Computed values

Q: What does r2SCAN give for Nb$_3$AlC$_2$ (No. 194)?
A: The cell volume V is 161.3 Å³ and the number of atoms in the cell is 12.

Q: What does r2SCAN+rVV10 give for Na$_2$HgZrSe$_4$ (No. 10)?
A: The unit-cell volume (Z = 1) is 192.0 Å³.

Task: estimate the SevenNet-0 (machine-learned potential) result for HfZrTiO$_6$ (No. 156).
Answer: unit cell volume (9 atoms) 95.20 Å³

Q: What does SCC-DFTB (tight binding) give for 4H-Ag (P63/mmc)?
A: The cell volume V (4 atoms) is 77.11 Å³.

Task: estimate the PET-OMat-S (machine-learned potential) result for Sn2PbSi (Pmm2).
Answer: cell volume (4 atoms) 135.3 Å³

Q: What does rev-vdW-DF2 give for Sn$_2$S$_2$SeTe (No. 8)?
A: The volume of the conventional unit cell is 313.9 Å³ and the number of atoms in the cell is 12.

Q: What does r2SCAN give for MgHfVN$_3$ (No. 11)?
A: The unit cell volume (12 atoms) is 123.7 Å³ and the volume per atom is 10.31 Å³.

Q: What does PET-OMat-S (machine-learned potential) give for Al$_3$Au (No. 139)?
A: The volume of the conventional unit cell (8 atoms) is 132.6 Å³ and the volume per atom is 16.58 Å³.

Task: estimate the PBEsol result for CaMg$_2$NBi (No. 123).
Answer: unit cell volume 94.45 Å³ and number of atoms in the cell 5

Q: What does MACE-MPA-0 (machine-learned potential) give for Y$_2$Rh$_6$BC (No. 225)?
A: The unit cell volume is 587.4 Å³, the number of atoms in the cell is 40 and the volume per atom is 14.68 Å³.

Task: estimate the MACE-MPA-0 (machine-learned potential) result for Au2AgSn3 (P-3m1).
Answer: unit cell volume (12 atoms) 287.9 Å³

Task: estimate the r2SCAN result for HfWTi$_2$Si$_4$ (No. 25).
Answer: volume of the unit cell (8 atoms) 123.5 Å³